Compound, Symmetry, Method, Net magnetic moment [μB per formula unit]
rhombohedral Ru₂Ni₂BiLaBa₂O₁₂, R3̄, r2SCAN, 6.0